Calculated properties

r²SCAN with spin–orbit coupling run on monoclinic Cu3TaTeSe2S in Cm finished: intrinsic charge-carrier density (ni, 900 K) = 1.5e+16 cm⁻³
HSE06 with spin–orbit coupling run on BiOS in I4/mmm finished: intrinsic charge-carrier density (ni, 600 K) = 1.6e+16 cm⁻³, intrinsic charge-carrier density (ni, 900 K) = 5.5e+17 cm⁻³
HSE06 with spin–orbit coupling run on cubic HgCd7Te8 in F-43m finished: intrinsic charge-carrier density (ni, 600 K) = 6.3e+14 cm⁻³, intrinsic charge-carrier density (ni, 900 K) = 3.2e+16 cm⁻³
r²SCAN with spin–orbit coupling run on monoclinic YCuSnS3 in P2_1/m finished: intrinsic charge-carrier density (ni, 900 K) = 1.6e+16 cm⁻³
HSE06 with spin–orbit coupling run on half-Heusler YPdSb finished: intrinsic charge-carrier density (ni, 300 K) = 3.2e+16 cm⁻³, intrinsic charge-carrier density (ni, 600 K) = 2.2e+18 cm⁻³, intrinsic charge-carrier density (ni, 900 K) = 1.2e+19 cm⁻³
HSE06 with spin–orbit coupling run on As2SeS2 in R-3m finished: intrinsic charge-carrier density (ni, 600 K) = 1.6e+15 cm⁻³, intrinsic charge-carrier density (ni, 900 K) = 1.5e+17 cm⁻³
HSE06 run on hexagonal HoCuGe in P6_3/mmc finished: intrinsic charge-carrier density (ni, 300 K) = 8.9e+20 cm⁻³, intrinsic charge-carrier density (ni, 600 K) = 9.4e+20 cm⁻³, intrinsic charge-carrier density (ni, 900 K) = 1e+21 cm⁻³
r²SCAN with spin–orbit coupling run on CrB-type zirconium monosilicide (remark: The undoped crystal's own electrons and holes change the coefficient by 10 μV/K or more up to 10²¹ per cm³ at 300 K, up to 10²¹ at 600 K and up to 10²¹ at 900 K, and the second set's often at heavier doping and lower temperature too. Those values, of which some even have their sign reversed, hang on the overlap, and on giving electrons and holes the same relaxation time. HSE06 gives these bands no gap) finished: intrinsic charge-carrier density (ni, 300 K) = 1.5e+21 cm⁻³, intrinsic charge-carrier density (ni, 600 K) = 1.6e+21 cm⁻³, intrinsic charge-carrier density (ni, 900 K) = 1.7e+21 cm⁻³
HSE06 with spin–orbit coupling run on orthorhombic Sr4AsNTe in Cmcm finished: intrinsic charge-carrier density (ni, 600 K) = 5.3e+14 cm⁻³, intrinsic charge-carrier density (ni, 900 K) = 4.3e+16 cm⁻³
r²SCAN with spin–orbit coupling run on orthorhombic rhodium(III) oxide in Pbcn (remark: The undoped crystal's own electrons and holes change the coefficient by 10 μV/K or more up to 10¹⁸ per cm³ at 600 K and up to 10¹⁹ at 900 K, and the second set's often at heavier doping and lower temperature too. Those values, of which some even have their sign reversed, hang on the gap, and on giving electrons and holes the same relaxation time. r2SCAN usually makes a gap too narrow. HSE06 gives these bands a gap of 2.53 eV) finished: intrinsic charge-carrier density (ni, 600 K) = 4.6e+16 cm⁻³, intrinsic charge-carrier density (ni, 900 K) = 2.4e+18 cm⁻³
r²SCAN with spin–orbit coupling run on monoclinic In3AlN4 in Cm (remark: The undoped crystal's own electrons and holes change the coefficient by 10 μV/K or more up to 10¹⁹ per cm³ at 900 K, and the second set's often at heavier doping and lower temperature too. Those values, of which some even have their sign reversed, hang on the gap, and on giving electrons and holes the same relaxation time. r2SCAN usually makes a gap too narrow. HSE06 gives these bands a gap of 1.42 eV) finished: intrinsic charge-carrier density (ni, 600 K) = 1.8e+16 cm⁻³, intrinsic charge-carrier density (ni, 900 K) = 4.2e+17 cm⁻³
r²SCAN with spin–orbit coupling run on hexagonal aluminum monotelluride in P6_3/mmc (remark: The undoped crystal's own electrons and holes change the coefficient by 10 μV/K or more up to 10¹⁸ per cm³ at 900 K, and the second set's often at heavier doping and lower temperature too. Those values hang on the gap, and on giving electrons and holes the same relaxation time. r2SCAN usually makes a gap too narrow. HSE06 gives these bands a gap of 1.38 eV) finished: intrinsic charge-carrier density (ni, 600 K) = 2.1e+15 cm⁻³, intrinsic charge-carrier density (ni, 900 K) = 1.3e+17 cm⁻³